DFT results

r2SCAN+U gives TiGeVO₆ (P4₂nm) a magnetic moment of 0.00 μB/formula unit.
r2SCAN meta-GGA gives K5HfO3N (P-1) a magnetic moment of 0.00 μB/formula unit.
r2SCAN+D3 predicts that Ga₂EuSe₄ (Fddd) has a magnetic moment of 0.00 μB/formula unit.
r2SCAN meta-GGA predicts that lacunar spinel GaMo₄S₈ (F4̄3m) has a magnetic moment of 0.97 μB/formula unit.